## W3Mo2Re2C7 [C2]
DFT (PBE) results
unit cell volume: 289.2 Å³
number of formula units Z: 2
volume per atom: 10.33 Å³

## AuGe2S2 [C2/m]
r²SCAN+rVV10 results
cell volume (Z = 4): 420.6 Å³
volume per atom: 21.03 Å³

## Sr3Ga5 [P63/mmc]
r2SCAN meta-GGA results
volume of the unit cell: 396.6 Å³
number of atoms in the cell: 16

## hexagonal Nb2Fe3Ga [P63/mmc, no. 194]
r2SCAN meta-GGA results
unit cell volume: 166.3 Å³
number of formula units Z: 2
volume per atom: 13.86 Å³

## rhombohedral Cd2STe [R3m, no. 160]
Stillinger-Weber (force field) results
cell volume (hexagonal axes, 12 atoms): 349.6 Å³

## TlCuPdCl5 [C2/c]
r²SCAN+U+rVV10 results
unit cell volume (Z = 4): 777.9 Å³

## monoclinic Cd2P3I [C2/c, no. 15]
DFT (PBE) results
volume of the conventional unit cell: 593.5 Å³
number of formula units Z: 4

## trigonal As4Ga3AlN8 [P3m1, no. 156]
PET-OMat-S (machine-learned potential) results
volume of the conventional unit cell: 238.1 Å³
number of formula units Z: 1

## orthorhombic barium titanate
r2SCAN meta-GGA results
volume of the conventional unit cell (Z = 2): 131.4 Å³
volume per atom: 13.14 Å³

## cubic AcOH [F-43m, no. 216]
HSE06 hybrid DFT results
cell volume: 203.4 Å³
number of atoms in the cell: 12

## triclinic C10H8BiCl3N2 [P-1, no. 2]
r²SCAN+rVV10 results
unit cell volume (Z = 2): 622.6 Å³

## vacancy-ordered double perovskite rubidium hexachlorostannate
DFT (PBEsol) results
unit cell volume (36 atoms): 1027 Å³
volume per atom: 28.53 Å³

## hexagonal Zn2Sc2O5 [P63/mmc, no. 194]
MACE-MPA-0 (machine-learned potential) results
unit cell volume: 226.4 Å³
number of formula units Z: 2

## monoclinic Ce(CN2)Br [P21/m, no. 11]
r2SCAN meta-GGA results
volume of the conventional unit cell: 166.4 Å³
number of atoms in the cell: 10
volume per atom: 16.64 Å³

## orthorhombic SnSiO4 [Cmmm, no. 65]
RPBE results
volume of the conventional unit cell (12 atoms): 127.0 Å³

## tetragonal NiPtCu6 [P4/mmm, no. 123]
r2SCAN meta-GGA results
unit cell volume: 94.72 Å³
number of formula units Z: 1